DFT results

Na2SrO2 (space group P-3m1) was studied in mBEEF, where its volume of the unit cell (Z = 1) equals 75.69 Å³.
Within DFT (PBEsol), In3GaPAs3 (space group Pmm2) is found to have a unit cell volume of 208.8 Å³ and a number of formula units Z of 1.
Within r2SCAN meta-GGA, Y2Fe4RhB4 (space group Fmmm) is found to have a unit-cell volume of 533.7 Å³ and a number of atoms in the cell of 44.
Within PET-OMAD-S (machine-learned potential), SrMgPt4Sn2 (space group R-3m) is found to have a unit cell volume (hexagonal axes) of 475.0 Å³ and a number of atoms in the cell of 24.
Ta2Ni2Zn3 (space group C2/m) was studied in r2SCAN meta-GGA, where its cell volume V equals 194.7 Å³, its number of formula units Z equals 2 and its volume per atom equals 13.91 Å³.
Zn2TeS (space group P-4m2) was studied in r2SCAN meta-GGA, where its unit-cell volume equals 95.36 Å³ and its number of formula units Z equals 1.
Within PET-OMat-S (machine-learned potential), W4Ag (space group I4/mmm) is found to have a unit cell volume of 165.4 Å³ and a number of formula units Z of 2.
Within PET-OMat-S (machine-learned potential), HfTaC2 (space group R-3m) is found to have a unit cell volume (hexagonal axes, Z = 6) of 283.9 Å³.
In2CrO6 (space group I-42m) was studied in DFT (PBEsol), where its cell volume (Z = 2) equals 220.3 Å³.
Ag3ReBr2Cl6 (space group C2/m) was studied in r2SCAN+rVV10, where its volume of the unit cell equals 579.4 Å³ and its number of formula units Z equals 2.
GaAl2Sb3 (space group Pmn2_1) was studied in PET-OMat-S (machine-learned potential), where its volume of the conventional unit cell equals 361.9 Å³ and its number of atoms in the cell equals 12.
Within DFT (PBEsol), AuScTe2 (space group P-3m1) is found to have a unit cell volume (4 atoms) of 99.24 Å³.
Hf2Si (space group P-62m) was studied in DFT (PBEsol), where its cell volume V equals 166.4 Å³ and its number of formula units Z equals 3.
Within r2SCAN meta-GGA, LaAg2 (space group P6/mmm) is found to have a volume of the conventional unit cell (3 atoms) of 74.28 Å³.
Sr2Ca9O11 (space group P-1) was studied in r2SCAN meta-GGA, where its unit cell volume equals 317.0 Å³ and its number of formula units Z equals 1.
GeSi2O6 (space group C2) was studied in r2SCAN meta-GGA, where its volume of the conventional unit cell (Z = 2) equals 232.4 Å³.
Within SevenNet-0 (machine-learned potential), TaTiN2 (space group P31m) is found to have a volume of the unit cell of 132.9 Å³ and a number of atoms in the cell of 12.
Within r2SCAN meta-GGA, Zr3PtN (space group Cmcm) is found to have a volume of the unit cell (20 atoms) of 342.6 Å³.
Within DFT (PBEsol), CuAuIn2S4 (space group I-4) is found to have a unit cell volume (16 atoms) of 354.0 Å³ and a volume per atom of 22.12 Å³.
Within r2SCAN meta-GGA, LaLuPt2 (space group Cmcm) is found to have a volume of the unit cell (16 atoms) of 358.4 Å³ and a volume per atom of 22.40 Å³.
Ga2GeO5 (space group P-1) was studied in r2SCAN meta-GGA, where its cell volume (32 atoms) equals 337.6 Å³ and its volume per atom equals 10.55 Å³.
HfVSi2 (space group Pmmm) was studied in PET-MAD-S 1.6 (machine-learned potential), where its cell volume equals 60.55 Å³ and its number of formula units Z equals 1.
Within r2SCAN meta-GGA, La3Fe2C6 (space group P2_1/m) is found to have a unit cell volume (Z = 2) of 330.2 Å³.
Within DFT (PBE), RbLiSO (space group P3m1) is found to have a unit cell volume of 187.7 Å³ and a number of formula units Z of 2.